Within HSE06, Nb2Co (I4/mcm) (+1.5% biaxial strain in the (110) plane) is found to have a density of states within about 0.2 eV of the Fermi energy of 0.601 states/eV per atom, an energy relative to the unstrained structure of 3.575 meV per atom and an average of the two in-plane principal stresses (tension taken as positive) of 2.406 GPa.
R-3m KPrS2(10-14) on F-43m ZnTe(100) was studied in r2SCAN+rVV10 with HSE06 band edges (remark: 4f levels left out), where its valence band offset of KPrS$_{2}$ with respect to ZnTe equals -1.70 eV and its conduction band offset of KPrS$_{2}$ with respect to ZnTe equals -0.658 eV.
Within r2SCAN+U, CdVO$_{3}$ (#62) is found to have a bulk modulus K of 94 GPa.
Within optB88-vdW, YSc$_{2}$InN$_{4}$ (#8) (remark: doubtful: it includes the strain energy of another functional's geometry) is found to have an enthalpy of formation of -1.72 eV atom⁻¹.
Within r²SCAN, HfNbMn$_{4}$ (#216) is found to have an optical dielectric constant (real part, 633 nm) of 1.2 and a dielectric loss factor ε″ at 633 nm wavelength of 24.
The (110) surface of CaWON$_{2}$ (#26) (terminated by O over N, from the bulk band edges) was studied in r²SCAN, where its surface electron affinity equals 4.13 eV.
Within r2SCAN+rVV10 and r2SCAN, Cs$_{2}$PdAs$_{2}$ (#63) is found to have a position of the strongest infrared absorption band of 282 cm^-1, an I$_{IR}$ of the strongest band of 67.0 km/mol, a total integrated IR intensity of 282 km/mol and a largest ω$_{LO}$ among the polar modes of 288 cm^-1.
Within r2SCAN+U+rVV10, Tl3Cr2Cl9 (P63/mmc) is found to have a theoretical E$_{gap}$ of 2.62 eV.